DFT results

[GGA-PBEsol] K2Te5 (C2/m): unit cell volume (Z = 2) = 503.4 Å³
[r²SCAN] Y₆TcBi₂ (P6̄2m): cell volume V (9 atoms) = 256.8 Å³
[rev-vdW-DF2] TiGe (P4/mmm): conventional cell volume (Z = 1) = 32.02 Å³
[r²SCAN] LaCuBi₂ (I4/mmm): cell volume V = 430.7 Å³, number of atoms in the cell = 16, volume per atom = 26.92 Å³
[r²SCAN] PbSi₃ (P3m1): volume of the unit cell (4 atoms) = 97.73 Å³, volume per atom = 24.43 Å³
[LDA] ordered In₀.₅Ga₀.₅Se (P3̄m1): unit-cell volume (8 atoms) = 208.2 Å³
[r²SCAN] Na2C2 (I41/amd): conventional cell volume (Z = 4) = 399.5 Å³
[r²SCAN] Rb₂ZnO₂ (I4/mmm): unit cell volume = 230.9 Å³, number of formula units Z = 2, volume per atom = 23.09 Å³
[HSE] MgLaGa₂ (P4/mmm): cell volume (4 atoms) = 93.21 Å³
[r²SCAN] silver gallium sulfide (P4₂/mbc): volume of the unit cell = 330.1 Å³, number of formula units Z = 4, volume per atom = 20.63 Å³
[PET-MAD-S 1.6 (machine-learned potential)] ZrTa₂SiC₄ (P3m1): cell volume = 109.7 Å³, number of atoms in the cell = 8
[PBE+U] MgCr₄O₇ (C2/c): unit-cell volume (Z = 4) = 647.5 Å³
[r2SCAN+rVV10] GaSiAsO₅ (P1): volume of the conventional unit cell = 1038 Å³, number of formula units Z = 10
[r2SCAN+U+rVV10] CsCoRhCl₆ (C2): cell volume V (18 atoms) = 517.9 Å³
[r2SCAN+U] rocksalt cobalt(II) oxide (Fm3̄m): unit-cell volume = 77.36 Å³, number of atoms in the cell = 8
[LDA] Ca₂HfZrO₆ (C2/m): cell volume = 240.0 Å³, number of formula units Z = 2
[GGA-PBEsol] TiCrC₂ (R3̄m): cell volume V (hexagonal axes) = 107.2 Å³, number of formula units Z = 3
[HSEsol] NaSrAs (P-62m): unit cell volume (Z = 3) = 237.6 Å³, volume per atom = 26.40 Å³
[r²SCAN] Y₂Ag₄GaSi₃ (Amm2): cell volume = 372.6 Å³, number of formula units Z = 2
[rVV10] Si₂GeSn (R3m): volume of the conventional unit cell (hexagonal axes) = 307.2 Å³, number of formula units Z = 3, volume per atom = 25.60 Å³
[r²SCAN] trirutile magnesium bismuthate: unit-cell volume (18 atoms) = 229.0 Å³, volume per atom = 12.72 Å³
[r²SCAN] YNi₃Al₄O₁₂ (Im3̄): volume of the unit cell = 357.2 Å³, number of formula units Z = 2, volume per atom = 8.930 Å³
[r²SCAN] Ti₆Nb₂VZn₃ (Cmmm): cell volume V (24 atoms) = 385.3 Å³
[TPSS] L12 titanium trialuminide (Pm3̄m): volume of the conventional unit cell (4 atoms) = 61.89 Å³
[HSE] HfNi₂Cu (I4/mmm): unit cell volume (8 atoms) = 105.3 Å³
[HSEsol] LiTi(HF₂)F₄ (C2/c): volume of the unit cell (36 atoms) = 538.2 Å³
[r2SCAN+U] BeMo2O4 (Ima2): unit cell volume = 280.6 Å³, number of formula units Z = 4, volume per atom = 10.02 Å³
[GGA-PBEsol] Pb2HfTiO6 (Pmm2): conventional cell volume = 133.8 Å³, number of formula units Z = 1
[HSE] Sr₂IrPtCN (F222): unit cell volume = 921.1 Å³, number of formula units Z = 8, volume per atom = 19.19 Å³
[PET-OMat-S (machine-learned potential)] chromium diarsenide (Cmc2₁): volume of the conventional unit cell = 185.3 Å³, number of formula units Z = 4, volume per atom = 15.45 Å³
[HSE] Ta2MoSi (Ama2): conventional cell volume (Z = 4) = 252.6 Å³, volume per atom = 15.79 Å³
[PET-OMAD-S (machine-learned potential)] SnGeSe2 (P4/mmm): unit cell volume = 95.74 Å³, number of formula units Z = 1, volume per atom = 23.93 Å³